Calculated properties

According to DFT-r2SCAN, C2 N2 Nb1 Zr3 [R$\bar{3}$m, rhombohedral] has a ħΩ_p of 6.2 eV, a Fermi-surface rms of the electron group velocity of 0.77 ×10⁶ m/s, an ω$_{log}$ of 31 meV, a root-mean-square phonon energy ħω_2 weighted by electron–phonon coupling of 41 meV, an Eliashberg function moment 2∫ω α²F(ω) dω of 1200 meV² and a phonon energy at which the cumulative electron-phonon coupling λ(ω) reaches half its total of 26 meV. According to DFT-r2SCAN, Ni6BP2 [P-62m] has a ħΩ_p of 3.8 eV, a Fermi-surface rms of the electron group velocity of 0.51 ×10⁶ m/s, a DOS at E$_F$ summed over both spin channels of 0.21 per eV per atom, an electron-phonon coupling strength of 0.15, an electron-phonon coupling parameter for transport of 0.16 and an energy below which phonons contribute 50% of the transport coupling constant λ$_{tr}$ of 20 meV.